VNiSi in Pnma / r2SCAN / net magnetic moment 0.00 μB/formula unit
Ba$_6$Ge$_2$Bi in Immm / r2SCAN / net magnetic moment 0.79 μB/formula unit
Sr$_3$GaO in Imma / r2SCAN / net magnetic moment 0.00 μB/formula unit
NiO in Fm-3m / LDA (remark: not the ground state) / net magnetic moment 0.00 μB/formula unit
CrPd$_{12}$Al$_3$ in P4/mmm / r2SCAN / net magnetic moment 0.00 μB/formula unit
BaTiO$_3$ (barium titanium oxide) in Amm2 / r2SCAN / net magnetic moment 0.00 μB/formula unit
AlC2N3 in Ama2 / rev-vdW-DF2 / net magnetic moment 0.00 μB/formula unit
VPd$_3$Pt$_3$ in P6$_3$/m / r2SCAN / net magnetic moment 0.00 μB/formula unit